Calculated properties

When SrIn₂Sn₂ [P3̄m1, No. 164] is calculated with DFT-r2SCAN, the In 5s orbital occupancy per atom is 1.1, the centroid of the occupied In 5s PDOS (EF = 0) is -5.91 eV, the In 5p orbital occupancy per atom is 1.9, the centroid of the occupied In 5p PDOS (EF = 0) is -3.61 eV, the Sn 5s orbital occupancy per atom is 1.4 and the centroid of the occupied Sn 5s PDOS (EF = 0) is -7.37 eV.
We ran r²SCAN+rVV10 on (NH₄)₂S₅ [P2₁/c, No. 14] and found that its N 2p orbital occupancy per atom is 4.2, its DOS-weighted average of E − E_VBM over occupied N 2p states is -9.14 eV, its H 1s orbital occupancy per atom is 0.5, its DOS-weighted average of E − E_VBM over occupied H 1s states is -9.16 eV, its S 3p orbital occupancy per atom is 4.2 and its DOS-weighted average of E − E_VBM over occupied S 3p states is -3.06 eV.
When CaSn₄Te₅ [I4/mmm, No. 139] is calculated with r²SCAN+rVV10, the Sn 5s orbital occupancy per atom is 1.9, the DOS-weighted average of E − E_VBM over occupied Sn 5s states is -6.52 eV, the Sn 5p orbital occupancy per atom is 1.9, the Te 5s orbital occupancy per atom is 1.8, the DOS-weighted average of E − E_VBM over occupied Te 5s states is -11.64 eV and the Te 5p orbital occupancy per atom is 4.5.
When URuH5 [Immm] is calculated with DFT-r2SCAN, the U 6d orbital occupancy per atom is 2.1, the centroid of the occupied U 6d PDOS (EF = 0) is -4.81 eV, the U 5f orbital occupancy per atom is 3.0, the centroid of the occupied U 5f PDOS (EF = 0) is -0.60 eV, the Ru 4d orbital occupancy per atom is 7.3 and the centroid of the occupied Ru 4d PDOS (EF = 0) is -2.88 eV.
We ran DFT-r2SCAN on Pd2TaIn [P4/mmm] and found that its Pd 4d orbital occupancy per atom is 9.2, its centroid of the occupied Pd 4d PDOS (EF = 0) is -3.76 eV, its Ta 5d orbital occupancy per atom is 3.9, its centroid of the occupied Ta 5d PDOS (EF = 0) is -2.45 eV, its In 5s orbital occupancy per atom is 1.0 and its centroid of the occupied In 5s PDOS (EF = 0) is -6.69 eV.
We ran r²SCAN+rVV10 on La4Bi2PTe [P2/m] and found that its La 5d orbital occupancy per atom is 2.0, its La 4f orbital occupancy per atom is 0.2, its centroid of the occupied La 4f PDOS (EF = 0) is -1.86 eV, its Bi 6s orbital occupancy per atom is 1.6, its centroid of the occupied Bi 6s PDOS (EF = 0) is -10.62 eV and its Bi 6p orbital occupancy per atom is 3.7.
When BiScO3 [Pcca] is calculated with DFT-r2SCAN, the O 2p orbital occupancy per atom is 5.0 and the DOS-weighted average of E − E_VBM over occupied O 2p states is -2.33 eV.
When LaYFe₂Si₂ [P4mm, No. 99] is calculated with DFT-r2SCAN, the La 5d orbital occupancy per atom is 2.4, the centroid of the occupied La 5d PDOS (EF = 0) is -2.18 eV, the La 4f orbital occupancy per atom is 0.2, the centroid of the occupied La 4f PDOS (EF = 0) is -1.70 eV, the Y 4d orbital occupancy per atom is 2.1 and the centroid of the occupied Y 4d PDOS (EF = 0) is -2.28 eV.
We ran DFT-r2SCAN on Nb₃B₃C [Cmcm, No. 63] and found that its Nb 4d orbital occupancy per atom is 4.1, its centroid of the occupied Nb 4d PDOS (EF = 0) is -3.95 eV, its B 2p orbital occupancy per atom is 2.4, its C 2p orbital occupancy per atom is 3.2 and its centroid of the occupied C 2p PDOS (EF = 0) is -4.49 eV.
We ran DFT-r2SCAN on ordered Hf₀.₅Zr₀.₅AuGa [P6̄m2, No. 187] and found that its Ga 4s orbital occupancy per atom is 1.2, its centroid of the occupied Ga 4s PDOS (EF = 0) is -7.31 eV, its Ga 4p orbital occupancy per atom is 2.6 and its centroid of the occupied Ga 4p PDOS (EF = 0) is -3.39 eV.
When Ca₃NiAl₃Si₂ [P6̄2m, No. 189] is calculated with DFT-r2SCAN, the Ni 3d orbital occupancy per atom is 8.9, the centroid of the occupied Ni 3d PDOS (EF = 0) is -1.51 eV, the Al 3p orbital occupancy per atom is 2.5, the centroid of the occupied Al 3p PDOS (EF = 0) is -2.76 eV, the Si 3p orbital occupancy per atom is 3.6 and the centroid of the occupied Si 3p PDOS (EF = 0) is -1.98 eV.
When Ti₄MnGa₃ [Pmm2, No. 25] is calculated with DFT-r2SCAN, the Ga 4p orbital occupancy per atom is 2.5 and the centroid of the occupied Ga 4p PDOS (EF = 0) is -3.00 eV.
When SrAu₂Zn₉ [I4₁/amd, No. 141] is calculated with DFT-r2SCAN, the Au 5d orbital occupancy per atom is 9.8, the centroid of the occupied Au 5d PDOS (EF = 0) is -5.23 eV, the Zn 3d orbital occupancy per atom is 10 and the centroid of the occupied Zn 3d PDOS (EF = 0) is -7.54 eV.
We ran DFT-r2SCAN on BaFe₂Al₉ [P6/mmm, No. 191] and found that its Ba 5p orbital occupancy per atom is 5.9, its centroid of the occupied Ba 5p PDOS (EF = 0) is -13.70 eV, its Fe 3d orbital occupancy per atom is 7.2, its centroid of the occupied Fe 3d PDOS (EF = 0) is -1.74 eV, its Al 3p orbital occupancy per atom is 2.2 and its centroid of the occupied Al 3p PDOS (EF = 0) is -3.30 eV.
We ran r²SCAN+U on Ba₃GdFe₂O₉ [P3m1, No. 156] and found that its Fe 3d orbital occupancy per atom is 5.6, its DOS-weighted average of E − E_VBM over occupied Fe 3d states is -5.93 eV, its O 2p orbital occupancy per atom is 5.0 and its DOS-weighted average of E − E_VBM over occupied O 2p states is -2.71 eV.
When K₅HF₄ [R3̄m, No. 166] is calculated with DFT-r2SCAN, the K 3p orbital occupancy per atom is 6.0, the DOS-weighted average of E − E_VBM over occupied K 3p states is -12.71 eV, the H 1s orbital occupancy per atom is 1.6, the DOS-weighted average of E − E_VBM over occupied H 1s states is -0.29 eV, the F 2p orbital occupancy per atom is 5.8 and the DOS-weighted average of E − E_VBM over occupied F 2p states is -3.30 eV.